DFT results

At the HSE06+BSE level, C<sub>6</sub>H<sub>8</sub>In<sub>2</sub>O<sub>4</sub> (space group P-1, no. 2) shows a binding energy of the lowest Q = 0 exciton of 1.110 eV, an energy of the first bright exciton of 3.442 eV and a real part of the complex refractive index at 589 nm with excitonic effects of 2.073.